Calculated properties

In the lab, NaO2 (NaCl type, Fm-3m) shows a formation enthalpy of -260 kJ/mol. When marcasite NaO2 is calculated with DFT-PBE, the E_form is -0.79 eV/atom.

We ran DFT-PBEsol on HfTiC2 (I4_1/amd, No. 141) and found that its mass per unit volume is 9.347 g/cm3, its average nearest-neighbor distance is 2.198 Å, its a is 4.470 Å, its unit-cell edge length c is 8.905 Å and its average of the 6 shortest interatomic distances from the Ti site is 2.219 Å.

We ran r2SCAN+rVV10 on In3Al3P5As (P3m1, No. 156) and found that its computed widest DOS gap near the Fermi level E_F is 1.199 eV and its computed energy gap between occupied and unoccupied states is 1.199 eV.

When CaRu2Os2B4 (P-4, No. 81) is calculated with DFT-PBE, the average volume per atom is 12.6 Å3/atom.

When KMn4NCl6 (P-421m) is calculated with r2SCAN+U, the net magnetic moment μ is 0.00 μB per atom.

We ran DFT-r2SCAN on ZrZnGa (Cmmm, No. 65) and found that its average volume per atom is 17.4 Å3/atom.

We ran DFT-r2SCAN on the (010) Pb4SSeTe2 surface (C2/m, No. 12) (6.6 Å slab) and found that its computed electronic band gap is 0.00 eV.

Experimentally, H2Si2O3 (R-3) has a density of 1.88 g/cm³ (293 K). We ran DFT-r2SCAN on H2Si2O3 (P6mm, No. 183) and found that its mass per unit volume is 1.53 g/cm3, its energy above the lowest-energy combination of other phases is 46 meV/atom and its E_coh per atom is 5.12 eV/atom.

When SrYTiB2O7 (R3, No. 146) is calculated with DFT-PBE, the highest spin magnetic moment among all atomic sites is 0.971 Bohr magnetons.

When ZnGa3TiN5 (C222_1, No. 20) (temperature: 300) is calculated with Boltzmann equation in PET-MAD, on a structure that the potential relaxed and DFT didn't, the Γ_4ph/Γ_total of heat-carrying modes (300 K, BTE, ML potential) is 4 % and the phonon mean free path at which the normalized cumulative κ_L reaches 0.5 (BTE with an MLFF, T = 300 K) is 235.3 nm.

When defect chalcopyrite ZnGa2S4 is calculated with DFT-PBEsol, the Debye temperature (elastic) is 339.3 K.

When SrAuSb (P6_3/mmc, No. 194) is calculated with r2SCAN+rVV10, the mass per unit volume is 8.12 g/cm3, the energy above the lowest-energy combination of other phases is -133 meV/atom, the E_coh per atom is 3.85 eV/atom and the DOS at E_F is 0.028 per eV per atom.

In the lab, unstrained SnS2 (P-3m1) shows an electron mobility of 50 cm²/(V s) (single crystal). When berndtite (SnS2) (P-3m1, No. 164) (uniaxial strain ε = -0.75% along [1-100]) is calculated with PBEsol on HSE06 bands + SOC, the 300 K electron mobility averaged over x, y and z is 88.54 cm²/(V s), the longitudinal electron mobility (parallel to stress, 300 K) is 60.02 cm²/(V s), the average electron mobility perpendicular to the stress at 300 K is 102.8 cm²/(V s), the hole mobility μ_h at 300 K (averaged over directions) is 16.22 cm²/(V s), the hole mobility parallel to the applied stress at 300 K is 6.414 cm²/(V s) and the average hole mobility perpendicular to the stress at 300 K is 21.13 cm²/(V s).

When LuTiNbO6 (P3, No. 143) is calculated with DD-r2SCANH with spin-orbit coupling, the smallest vertical gap relative to the band gap E_g, both from DD-r2SCANH is 0.05 eV.

When ScNbSn (P6_3/mmc, No. 194) is calculated with DFT-r2SCAN, the current spin polarization P (majority minus minority) is 0.0 %, the smallest principal value of the plasma frequency tensor is 1.48 eV, the largest principal value of the plasma frequency tensor is 1.79 eV, the bulk resistivity times mean free path, ρ_0λ is 61.7 10⁻¹⁶ Ω m², the ρλ along the best axis is 57.0 10⁻¹⁶ Ω m² and the resistivity–mean free path product along the least favorable axis is 74.0 10⁻¹⁶ Ω m².

We ran DFT-PBEsol on SrPdAs (P6_3/mmc, No. 194) and found that its resistivity ρ at 300 K is 35.5 μΩ·cm.

When Mo2Ni3Si (P6_3/mmc, No. 194) is calculated with DFT-r2SCAN (remark: the magnetic order is undecided), the largest local moment is 0.42 Bohr magnetons, the μ_0M_s is 0.23 T, the absolute value of the spin polarization at E_F is 16 % and the energy of the lowest non-ferromagnetic order relative to the ferromagnetic state is 0.0 meV per magnetic atom.

When Na2SrPb (P6_3/mmc, No. 194) is calculated with DFT-r2SCAN, the net magnetic moment μ is 0.00 μB per atom.

Experimentally, CuAl2O4 (spinel, Fd-3m) has a density of 4.6 g/cm³ (X-ray density). When CuAl2O4 (P-1) is calculated with DFT-r2SCAN, the mass per unit volume is 4.46 g/cm3, the energy above the lowest-energy combination of other phases is 126 meV/atom and the E_coh per atom is 5.66 eV/atom.

We ran VASP (PBEsol) on GaAs with 10^18.4 zinc dopant atoms per cubic centimetre, synthesized at 400 °C with the anion share set to 0.7 (remark: an upper limit) and found that its common logarithm of the compensating charge per cubic centimetre is 12.

When O3-NaCoO2 is calculated with DFT (LDA), the G_VRH is 101.9 GPa, the isotropic Young's modulus in the Voigt–Reuss–Hill (VRH) scheme is 254.8 GPa, the C11 is 366.6 GPa, the C12 is 107.2 GPa and the C13 is 91.75 GPa.

We ran DFT-PBEsol on Mg2NiAgSb2 (P-4m2, No. 115) and found that its mass per unit volume is 6.276 g/cm3, its average nearest-neighbor distance is 2.649 Å, its average bond length from Ni to its 8 closest atoms is 2.632 Å and its average bond length from Ag to its 8 closest atoms is 2.776 Å.

When TlBF4 (I4_1/amd, No. 141) is calculated with DFT-HSE06, the computed direct band gap is 7.22 eV, the mass per unit volume is 4.96 g/cm3 and the energy above the lowest-energy combination of other phases is 8 meV/atom.

We ran DFT-r2SCAN on W2FeNiB2 (Pmn2_1, No. 31) and found that its largest local moment is 1.75 Bohr magnetons, its μ_0M_s is 0.00 T, its absolute value of the spin polarization at E_F is 0.0 % and its energy of the lowest non-ferromagnetic order relative to the ferromagnetic state is -23 meV per magnetic atom.